DFT results

Q: What does GGA-PBEsol give for monoclinic GaAlB2Sb4 (Cm)?
A: The unit cell volume is 365.3 Å³ and the number of formula units Z is 2.

Q: What does rev-vdW-DF2 give for H4S3Br2 (C2)?
A: The unit cell volume (Z = 2) is 360.0 Å³.

Q: What does GGA-PBEsol give for Ir2Co (Immm)?
A: The unit cell volume is 76.93 Å³ and the number of atoms in the cell is 6.

Task: estimate the r²SCAN+rVV10 result for C14H16N2O (P-1).
Answer: unit cell volume 566.9 Å³ and number of atoms in the cell 66

Task: estimate the r²SCAN+rVV10 result for rhombohedral Mg2SeS (R-3m).
Answer: unit cell volume (hexagonal axes, 12 atoms) 226.3 Å³ and volume per atom 18.86 Å³

Task: estimate the rev-vdW-DF2 result for trigonal SnReSTe3 (P3m1).
Answer: unit cell volume 149.1 Å³, number of atoms in the cell 6 and volume per atom 24.85 Å³

Q: What does GGA-PBE give for tetragonal GeSiO4 (I-4)?
A: The unit cell volume is 190.9 Å³ and the number of formula units Z is 2.

Q: What does r²SCAN+SOC give for cubic YLaAgCu (F-43m)?
A: The unit cell volume is 390.0 Å³ and the number of formula units Z is 4.

Q: What does MACE-MPA-0 (machine-learned potential) give for Ti2PtPdSi2 (Pmn21)?
A: The unit cell volume (12 atoms) is 179.3 Å³ and the volume per atom is 14.94 Å³.

Q: What does r²SCAN give for cubic La3RuSn (Pm-3m)?
A: The unit cell volume (5 atoms) is 160.2 Å³ and the volume per atom is 32.05 Å³.

Task: estimate the r²SCAN result for orthorhombic TiSnSe4 (P2221).
Answer: unit cell volume 366.4 Å³, number of formula units Z 2 and volume per atom 30.53 Å³

Q: What does r²SCAN give for orthorhombic K2Li2TiSe4 (C222)?
A: The unit cell volume is 468.5 Å³ and the number of atoms in the cell is 18.